DFT results

compound  space group  functional  average volume per atom [Å³ per atom]
La<sub>2</sub>Pt<sub>2</sub>Au<sub>3</sub>  C2/m  r2SCAN  22.1